Calculated properties

Crystal  Space group  Case  Functional  Remark  Result
tetragonal YOF  P4/nmm  Y vacancy  HSE06  -  ε(+3/+2) − E_v 0.93 eV; E_c − ε(+3/+2) 5.71 eV
3C-silicon carbide  -  Y_Si  DD-RSH-CAM  -  ε(+1/0) − E_v 0.67 eV; E_c − ε(+1/0) 1.79 eV; ε(0/-1) − E_v 1.16 eV; E_c − ε(0/-1) 1.30 eV
tetragonal Cd5OS4  I-4m2, tetragonal  V_O  r2SCAN with HSE06 band edges  further charges may be stable  ε(+2/0) − E_v 1.40 eV; E_c − ε(+2/0) 0.34 eV
ZnC6H2O4N2·2H2O  P-1  Zn vacancy  r2SCAN+rVV10 with HSE06 band edges  further charges may be stable  ε(+2/-2) − E_v 2.00 eV; E_c − ε(+2/-2) 1.60 eV